Simulation summary

RuPSe [P2<sub>1</sub>/c] by r²SCAN => total magnetic moment 0.00 μB/formula unit
BaLaFe<sub>2</sub>O<sub>5</sub> [Pmma] by PBE+U (remark: another spin order may be lower) => total magnetic moment 1.00 μB/formula unit
W<sub>12</sub>O<sub>35</sub>S [P4mm] by HSE06 => total magnetic moment 0.00 μB/formula unit
WAl<sub>4</sub> [Cm] by HSE06 => total magnetic moment 0.13 μB/formula unit
Sc<sub>2</sub>HfMn [P4/mmm] by HSE06 (remark: another spin order may be lower) => total magnetic moment 4.4 μB/formula unit
K<sub>2</sub>CuV<sub>2</sub>O<sub>8</sub> [P2<sub>1</sub>] by r2SCANh (remark: the magnetic order is undecided) => total magnetic moment 1.00 μB/formula unit
LiAg<sub>2</sub>I<sub>3</sub> [Imm2] by r2SCAN+rVV10 => total magnetic moment 0.00 μB/formula unit
Cr3Si-type Nb<sub>3</sub>Rh by PBE => total magnetic moment 0.00 μB/formula unit
RaAt<sub>2</sub> [Fm-3m] by r²SCAN => total magnetic moment 0.00 μB/formula unit
Si<sub>3</sub>As<sub>2</sub>PCl<sub>3</sub> [P31m] by r2SCAN+rVV10 => total magnetic moment 0.00 μB/formula unit
AlTa<sub>2</sub>O<sub>6</sub> [P2<sub>1</sub>/c] by r²SCAN => total magnetic moment 0.00 μB/formula unit
LiPd<sub>2</sub>Sn [Fm-3m] by r²SCAN => total magnetic moment 0.00 μB/formula unit
CsKTl<sub>2</sub>F<sub>6</sub> [Fm-3m] by r²SCAN => total magnetic moment 0.00 μB/formula unit
Fe<sub>4</sub>NiSn<sub>4</sub> [C2/m] by r²SCAN => total magnetic moment 11.10 μB/formula unit
NaCuSn4Te5 [I-4] by r²SCAN => total magnetic moment 0.00 μB/formula unit
Ta<sub>2</sub>CuZn<sub>3</sub> [R-3m] by r²SCAN => total magnetic moment 0.00 μB/formula unit
bismuth manganite (BiMnO<sub>3</sub>) [C2/c] by r²SCAN => total magnetic moment 4.0 μB/formula unit
Fe<sub>5</sub>CoAl<sub>2</sub> [Pbam] by r²SCAN (remark: another spin order may be lower) => total magnetic moment 14.22 μB/formula unit
Fe2CoPd [Cmmm] by PBEsol (remark: another spin order may be lower) => total magnetic moment 7.48 μB/formula unit
Mo<sub>4</sub>Cr<sub>2</sub>TlO<sub>17</sub> [P-3m1] by r²SCAN (remark: another spin order may be lower) => total magnetic moment 3.00 μB/formula unit
Nb3Ir [Pm-3n] by r2SCAN0 => total magnetic moment 0.13 μB/formula unit
Li2CrSe2 [P-4m2] by HSEsol (remark: another spin order may be lower) => total magnetic moment 4.0 μB/formula unit
Sr<sub>3</sub>AsN [Pm-3m] by r2SCAN+rVV10 => total magnetic moment 0.00 μB/formula unit
Sr<sub>3</sub>Al<sub>8</sub> [Immm] by r²SCAN => total magnetic moment 0.00 μB/formula unit
MnV<sub>11</sub>N<sub>6</sub> [Cm] by r²SCAN (remark: the magnetic order is undecided) => total magnetic moment 2.30 μB/formula unit
Ta<sub>3</sub>MoCo<sub>2</sub>Cu<sub>2</sub> [P4mm] by r²SCAN (remark: another spin order may be lower) => total magnetic moment 2.14 μB/formula unit
rock-salt cobalt monoxide [Fm-3m] by AM05 (remark: other calculations of this phase find no net moment) => total magnetic moment 2.85 μB/formula unit
Sc2FeGe2 [C2/m] by r²SCAN => total magnetic moment 0.00 μB/formula unit
MgV4Co5 [P4/mmm] by LAK (remark: another spin order may be lower) => total magnetic moment 7.26 μB/formula unit
NiCr<sub>2</sub>Te<sub>6</sub> [P-31m] by r2SCAN+rVV10 => total magnetic moment 0.00 μB/formula unit
Be<sub>3</sub>Mn<sub>4</sub>Si<sub>3</sub>O<sub>12</sub>S [P-43n] by PBE (remark: in its own antiferromagnetic order) => total magnetic moment 0.00 μB/formula unit
SrOsO5 [P4/nmm] by r2SCAN+rVV10 => total magnetic moment 0.00 μB/formula unit